DFT results

| crystal | symmetry | system | functional | result |
|---|---|---|---|---|
| Ir2CuAl | #225 | - | r2SCAN meta-GGA | formation energy from the elements -0.41 eV/atom |
| MgCdRh2N2 | #123 | - | PET-OMAD-S (machine-learned potential) | bulk modulus K 150 GPa |
| vacancy-ordered double perovskite Cs2TeCl6 | - | (111) face, 6.0 Å thin film | r2SCAN meta-GGA | theoretical Eg^dir 3.273 eV |
| C10H13NO3 | P-1 | - | r²SCAN+rVV10 | electron effective mass 4.30 m_e |
| AgAl3As2Te2 | #115 | (114) face, terminated by AlAsTe over AgAl | r²SCAN+rVV10 | perpendicular relaxation of the outermost arsenic atoms away from the slab's central plane 0.07 Å; perpendicular relaxation of the outermost tellurium atoms away from the slab's central plane 0.54 Å; perpendicular relaxation of the outermost aluminum atoms away from the slab's central plane -0.61 Å |
| LiInI2 | #62 | - | r²SCAN+rVV10 | In 5s PDOS per atom integrated over occupied states 1.9; indium 5s band centre (filled states only, valence band top at zero) -3.08 eV; In 5p PDOS per atom integrated over occupied states 1.0; I 5p PDOS per atom integrated over occupied states 5.4; iodine 5p band centre (filled states only, valence band top at zero) -2.38 eV |
| Ba2InGa2Sb4 | #12 | - | r²SCAN+rVV10 | Ba 5p PDOS per atom integrated over occupied states 6.0; centre of gravity of the occupied Ba 5p states with respect to the Fermi energy -14.19 eV; In 5s PDOS per atom integrated over occupied states 1.5; centre of gravity of the occupied In 5s states with respect to the Fermi energy -4.47 eV; In 5p PDOS per atom integrated over occupied states 1.7; Ga 4s PDOS per atom integrated over occupied states 1.3 |
| BiNbO4 | #5 | - | r²SCAN + SOC | magnitude of the valence-band spin splitting 32 meV; k-linear spin-splitting coefficient of the valence band 0.34 eV Å; spin-orbit-induced spin splitting in the conduction band 99 meV; spin-splitting parameter α of the conduction band 0.57 eV Å |